Pb5Mg2Se2Te5 (R3m); r²SCAN; mh* (harmonic average over directions) 0.204 m_0
AgBiS (Pnma); HSE; computed bandgap 0.61 eV
Ti5In (P-62m); r²SCAN; Ti 3d partial density of states at the Fermi level per eV per Ti atom 0.80; In 5s partial density of states at the Fermi level per eV per In atom 0.012; In 5p partial density of states at the Fermi level per eV per In atom 0.14
tavorite vanadium fluorophosphate; r²SCAN+U shifted to the HSE06 gap; long-wavelength refractive index 1.95; high-frequency dielectric constant ε∞ 3.78; refractive index at 589 nm 2.03; long-wavelength refractive-index anisotropy 0.373; double refraction for 589 nm light 0.454; Abbe no. 14
Zr2CoNiPb2 (P-4m2); PBEsol+SOC; net spin moment 0.11 μB per atom
CaMo2O4 (I41/amd); GGA-PBEsol; compression modulus 157 GPa
AcSb5O12 (R-3m); HSE; computed bandgap 4.67 eV
Sc2Zn3In3 (Pmmm); r²SCAN; compression modulus 77 GPa
BaMg2Se3 (Immm), temp. 300 K; r²SCAN+rVV10; lattice heat conductivity 2.4 W/mK; isotopically pure lattice thermal conductivity 2.4 W/mK; lattice thermal conductivity κL for 100 nm grains 1.8 W/mK; lattice component of thermal diffusivity 1.6 mm²/s; ρc_v 1.50 MJ/(m³ K); anharmonic linewidth/frequency (heat-capacity-weighted, %) 2.9
Rb5NdO4 (Pmmn); r²SCAN+rVV10; shortest Nd–O bond length 2.25 Å; shortest Rb–O bond length 2.79 Å
Mn2IrPt9 (P4/mmm); r²SCAN; electric field gradient Vzz at Mn 0.07 ×10²¹ V/m²; manganese electric field gradient (EFG) asymmetry parameter 0.00; magnitude of the Mn quadrupole coupling constant 0.525 MHz; highest zero-field quadrupole resonance frequency of the Mn nuclei 0.158 MHz
Cs3LaBi2Se6 (C2/m); r²SCAN+rVV10; bismuth 6s band centre (filled states only, valence band top at zero) -9.67 eV; Bi 6p orbital occupancy per atom 2.2; Se 4p orbital occupancy per atom 4.9; selenium 4p band centre (filled states only, valence band top at zero) -1.29 eV
Ca2LaSnO (P4/mmm); r²SCAN; (ρλ)_max (worst transport axis) 22.4 ×10⁻¹⁶ Ω m²
Sr2ScNbO6 (Fm-3m); HSE06+BSE; electron–hole binding energy of the lowest direct excitonic state 0.521 eV; n at 589 nm including e–h interaction 2.274
Mg3VO4 (R-3m); r²SCAN+U; compression modulus 171 GPa
diamond-cubic Ge (Fd-3m), at 3 GPa; PET-OMAD-S (machine-learned potential); lattice thermal conductivity (κxx + κyy + κzz)/3 at 300 K 46.25 W/mK; average κL at 300 K (isotopically pure) 51.75 W/mK; vs measured: Ge (diamond, Fd-3m) at ambient pressure: thermal conductivity 60 W/(m K)
melt-quenched amorphous Si0.68Al0.18Ca0.14O1.18N0.39; r²SCAN+rVV10 (remark: a learned potential made the glass; this method failed its lab check; its conductivities tend to be low); Allen–Feldman thermal conductivity κAF at T = 600 K 1.27 W/mK
Fe7Co2 (P-3m1); PET-OMat-S (machine-learned potential); cell volume per atom 11.5 Å^3/atom
Ba2Ag3InSn4 (P-4m2); r²SCAN; R(450 nm) 51 %; R(550 nm) 51 %; R(633 nm) 49 %; R(650 nm) 49 %
YAsO3 (R3m); r²SCAN; Fröhlich coupling constant α for electrons 2.29; Eb (electron polaron) 161 meV; electron-polaron mass m_pol 1.4 m_0; hole Fröhlich coupling constant 5.25; h⁺ polaron binding energy 382 meV; average longitudinal optical (LO) phonon energy 68 meV
Al5Sb3Te3 (Pmm2); r²SCAN+rVV10; specific isochoric heat capacity cv at T = 298 K 0.284 J/g·K
ZnS (zinc(II) sulfide) (P3m1); r²SCAN; powder d_eff 5.86 pm/V; maximum second-order NLO coefficient d for co-polarized fundamental and SH waves 11.4 pm/V; Miller's delta 0.068 pm/V
scheelite-type yttrium orthovanadate, electron transport; r²SCAN + SOC; thermopower at 600 K for a doping level of 1e+18 cm⁻³ -820 μV K⁻¹; thermopower at 600 K for a doping level of 1e+19 cm⁻³ -622 μV K⁻¹; thermopower at 600 K for a doping level of 1e+20 cm⁻³ -425 μV K⁻¹; thermopower at 600 K for a doping level of 1e+21 cm⁻³ -233 μV K⁻¹
CaSn3 (Pm-3m); DFT-LDA; compression modulus 56 GPa
Y2SiO5(10-1) [C2/c]/InGaO3(10-10) [P63/mmc] heterostructure; r²SCAN+rVV10 with HSE06 band edges; VBO (film − the substrate) 0.0219 eV; CBO (film − the substrate) 3.29 eV
KBa2P (R-3m); r²SCAN; modulus of rigidity (G) 4 GPa; elastic modulus 10 GPa
CaRh2Sn (Fm-3m); r²SCAN; interband imaginary permittivity ε″ at 0.5 eV 41; interband imaginary permittivity ε″ at 0.75 eV 40; interband imaginary permittivity ε″ at 1 eV 38; interband imaginary permittivity ε″ at 1.25 eV 32; interband imaginary permittivity ε″ at 1.5 eV 24; interband imaginary permittivity ε″ at 2 eV 12
In6AlAs6Sb (R3m); GGA-PBEsol; compression modulus 55 GPa
PdTiO3 (R-3), start: r²SCAN; spin-polarised G₀W₀@r²SCAN; energy of the lowest unoccupied d state above the CBM (G0W0 from r2SCAN) 0.00 eV
Li3AgAt4 (I-42m); r²SCAN+rVV10; energy above hull (E_hull) 26 meV per atom; theoretical density 5.62 g cm⁻³; formation enthalpy with spin-orbit coupling -0.757 eV per atom
Ca2GaGeN (P21/m), temp. 300 K; r²SCAN; 50% quantile of the κL-weighted phonon frequency distribution for a 100 nm grain size 66 cm^-1; 90% quantile of the κL-weighted phonon frequency distribution for a 100 nm grain size 158 cm^-1
C14H6CoKN2O8 (I41/a); r²SCAN+rVV10; magnitude of the Co quadrupole coupling constant 92.9 MHz; highest zero-field quadrupole resonance frequency of the Co nuclei 19.9 MHz; electric field gradient Vzz at N -5.05 ×10²¹ V/m²; nitrogen electric field gradient (EFG) asymmetry parameter 0.22; magnitude of the N quadrupole coupling constant 2.50 MHz; highest zero-field quadrupole resonance frequency of the N nuclei 2.01 MHz